Simulation summary

We ran DFT (r2SCAN) on AuPtSr<sub>5</sub> (#11) and found that its bulk modulus B is 20 GPa.
We ran r2SCAN+U on GaNi<sub>2</sub>AgF<sub>8</sub> (#65) and found that its average net Bader charge per Ag atom is 0.80 e, its average net Bader charge per Ni atom is 1.52 e, its average net Bader charge per Ga atom is 2.21 e and its average net Bader charge per F atom is -0.76 e.
Measurements on unstrained CrB2 (P6/mmm) find a density of 5.15 g/cm³. When chromium diboride (CrB<sub>2</sub>) (#166) (under biaxial strain of +1.2% in the (10-10) plane) is calculated with DFT (r2SCAN), the lattice constant a is 2.905 Å, the length of lattice vector c is 19.34 Å, the ρ<sub>calc</sub> is 5.146 g/cm^3, the mean nearest-neighbor separation is 1.860 Å, the minimum first-shell distance around Cr is 2.106 Å and the d<sub>max</sub> from Cr to its first coordination shell is 2.240 Å.
We ran HSE06+D3 on a free-standing 2D crystal of SnZrHfS<sub>6</sub> (#146) (1L nanosheet) and found that its energy of cleavage is 0.22 J m-2.
We ran DFT (r2SCAN) on Os<sub>2</sub>As<sub>3</sub>P (#6) and found that its electron effective mass at 9° from the normal to the bc plane is 0.58 m0, its electron effective mass along b is 0.73 m0 and its m<sub>e</sub>* at 9° from c is 1.7 m0.
We ran r2SCAN+rVV10 on UMn<sub>2</sub>Rb<sub>2</sub>S<sub>6</sub> (#12) and found that its average Bader volume per Rb atom is 27.4 Å3, its average Bader volume per Mn atom is 10.9 Å3, its average Bader volume per U atom is 18.2 Å3 and its average Bader volume per S atom is 29.3 Å3.
We ran DFT (r2SCAN) on InZnMg (#189) and found that its ρ<sub>calc</sub> is 5.687 g/cm^3, its mean nearest-neighbor separation is 2.805 Å, its lattice constant a is 7.657 Å, its length of lattice vector c is 3.528 Å and its average distance from the In site to its 12 nearest neighbors is 3.086 Å.
We ran DFT (r2SCAN) on Zr<sub>5</sub>Hf<sub>2</sub>Sc<sub>2</sub> (#12) (remark: metallic, and in good metals electrons carry most of the heat) and found that its B/G is 2.40, its longitudinal acoustic velocity is 4.23 km/s, its shear sound velocity is 2.19 km/s, its mean sound velocity v<sub>m</sub> is 2.45 km/s, its Θ<sub>D</sub> is 255 K and its minimal lattice thermal conductivity (k<sub>min</sub>) is 0.59 W/(m·K).
We ran DFT (PBEsol) on SnInPd (#131) and found that its lowest optical phonon frequency at Γ (imaginary shown as negative) is 80.57 cm-1, its basal-plane resistivity due to electron-phonon scattering at 300 K is 9.536 uOhm cm, its c-axis resistivity due to electron-phonon scattering at 300 K is 10.47 uOhm cm, its λ<sub>ep</sub> is 0.351 and its electronic MFP λ<sub>e</sub> (T = 300 K) is 13.75 nm.
When Cd3ZnSe4 (P-43m) is calculated with r2SCAN + spin-orbit coupling, the thermopower S (undoped, T = 600 K) is -706 μV/K and the thermopower S (undoped, T = 900 K) is -459 μV/K.
When ZnYAsO (#129) is calculated with r2SCAN + spin-orbit coupling, the ratio of a-axis electrical conductivity to relaxation time at 900 K without doping is 0.0022 ×10¹⁸ per Ω m s and the intrinsic electrical conductivity in the c direction divided by the relaxation time at 900 K is 0.00051 ×10¹⁸ per Ω m s.
We ran HSE06 + spin-orbit coupling on the Ga<sub>0.4375</sub>In<sub>0.5625</sub>As/In<sub>0.75</sub>Al<sub>0.25</sub>As<sub>0.5</sub>P<sub>0.5</sub> interface (substrate: In<sub>0.625</sub>Al<sub>0.375</sub>As(001)) and found that its CBM of In0.75Al0.25As0.5P0.5 relative to Ga0.4375In0.5625As is 0.436 eV, its VBM of Ga0.4375In0.5625As relative to In0.75Al0.25As0.5P0.5 is 0.331 eV, its calculated band gap of Ga0.4375In0.5625As is 0.540 eV and its calculated band gap of In<sub>0.75</sub>Al<sub>0.25</sub>As<sub>0.5</sub>P<sub>0.5</sub> is 1.31 eV.
When Ni<sub>2</sub>La<sub>3</sub>SrO<sub>8</sub> (#38) is calculated with r2SCAN+U, the bulk modulus B is 154 GPa.
When Ga<sub>3</sub>Nb<sub>5</sub> (#140) is calculated with r2SCAN, from the Fermi surface, the average unscreened plasma frequency is 2.71 eV.
We ran DFT (r2SCAN) on MnC2N2SeS (Cm) (remark: not the ground state) and found that its highest spin moment of any atom is 4.176 μB.
We ran hybrid DFT (HSE06) on neutral antisite Ge on the Se sublattice (site 3 of 5) in Ge<sub>8</sub>SSe<sub>7</sub> (#8) (32-atom host supercell, chemical potentials taken from the elemental phases) (remark: doubtful: it includes the strain energy of another functional's geometry) and found that its formation energy E<sub>f</sub> is 2.25 eV.
When AgAlS2 (R-3m) (+2% biaxial strain in the (0001) plane, other dimensions held) is calculated with DFT (r2SCAN), the E(ε) − E(0) is 7.244 meV per atom and the direction-averaged in-plane stress σ<sub>ip</sub> (positive for tension) is 2.912 GPa.
We ran DFT (r2SCAN) on orthorhombic lanthanum orthotantalate (under biaxial strain of +1.5% in the (100) plane) and found that its E(ε) − E(0) is 4.157 meV per atom and its direction-averaged in-plane stress σ<sub>ip</sub> (positive for tension) is 3.175 GPa.
When Sc2InAlN4 (Pm) (+2% uniaxial strain along [010]) is calculated with DFT (PBEsol), the atomic volume is 13.3 Å³ per atom.
We ran MS-B86bl on AlAgPd<sub>2</sub> (#123) and found that its density of states within about 0.2 eV of the Fermi energy is 0.292 states/eV per atom and its average electron speed at the Fermi level is 8.959 10⁵ m/s.
When Rh<sub>3</sub>Hf<sub>2</sub>Y<sub>2</sub> (#166) is calculated with DFT (r2SCAN), the lattice constant a is 4.548 Å, the length of lattice vector c is 24.77 Å, the ρ<sub>calc</sub> is 9.473 g/cm^3 and the mean nearest-neighbor separation is 2.798 Å.
We ran DFT (r2SCAN) on LaIrCu (Imma) and found that its phonon-limited resistivity at 300 K along the most conductive direction (r2SCAN) is 41.39 uOhm cm, its ρ<sub>max</sub>/ρ<sub>min</sub> over crystal directions in r2SCAN is 1.31, its electrical resistivity due to phonon scattering at 77 K, calculated with Ziman's formula and the r2SCAN functional is 9.88 uOhm cm, its temperature coefficient of the phonon-limited resistivity at 300 K in r2SCAN is 0.343 % per K, its Drude momentum relaxation time at T = 300 K calculated with r²SCAN is 9.8 fs and its ħω_p (r²SCAN) is 3.27 eV.
When ZnCd<sub>5</sub>Se<sub>4</sub>Te<sub>2</sub> (#8) is calculated with Stillinger-Weber (force field), the bulk modulus B is 52 GPa.
When Y2CO (C2/c) is calculated with DFT (r2SCAN), the elastic stiffness C44 is 107 GPa, the elastic stiffness C55 is 104 GPa, the elastic stiffness C66 is 108 GPa, the elastic stiffness C15 is 5.2 GPa, the elastic stiffness C25 is -0.9 GPa and the elastic stiffness C35 is 2.6 GPa.
When CaV2(PO4)3 (C2) is calculated with r2SCAN+U, the ΔE<sub>hull</sub> is 1 meV per atom and the ρ<sub>calc</sub> is 3.12 g/cm^3.
When GePb2C2Sn (I-4m2) is calculated with DFT (r2SCAN), the atomic volume is 22.0 Å³ per atom.
We ran hybrid DFT (HSE06) on Rb3NbF8 (P63mc) and found that its calculated minimum direct band gap is 5.01 eV and its calculated SOC-corrected band gap is 4.99 eV.
We ran r2SCAN+rVV10 on C<sub>17</sub>H<sub>19</sub>ClN<sub>2</sub>S (#7) and found that its magnitude of C<sub>Q</sub>(Cl) is 5.89 MHz and its highest zero-field quadrupole resonance frequency of the Cl nuclei is 3.25 MHz.
We ran hybrid DFT (HSE06) on Mg<sub>4</sub>Si<sub>3</sub>GeN<sub>8</sub> (#1) and found that its calculated electronic band gap is 5.16 eV.
When wurtzite-stannite MgCu<sub>2</sub>SiS<sub>4</sub> is calculated with DFT (r2SCAN), the phononic thermal conductivity κ<sub>ph</sub> parallel to the crystallographic a axis at 300 K from the BTE at the r2SCAN level is 5.38 W/(m·K), the lattice contribution to the thermal conductivity along b at 300 K (Boltzmann transport, r2SCAN meta-GGA) is 4.15 W/(m·K), the lattice thermal conductivity κ<sub>L</sub> in the c direction at 300 K from the phonon BTE with the r2SCAN functional is 4.99 W/(m·K), the mean free path above which phonons carry half of the heat at 300 K (Boltzmann transport, r²SCAN) is 137.0 nm, the r2SCAN-BTE orientationally averaged lattice thermal conductivity at 300 K in the isotopically pure limit is 4.87 W/(m·K) and the four-phonon contribution to the total scattering rate of heat-carrying phonons at 300 K (BTE, r2SCAN) is 11.0 %.
We ran TASK on Mg<sub>4</sub>Ba<sub>4</sub>AsP<sub>3</sub>O<sub>2</sub> (#38) (under biaxial strain of -4.5% in the (010) plane) and found that its calculated electronic band gap is 0.93 eV.
We ran DFT (r2SCAN) on Ga<sub>3</sub>CuCo<sub>2</sub> (#123) and found that its closest Co–Ga contact distance is 2.46 Å and its closest Cu–Ga contact distance is 2.58 Å.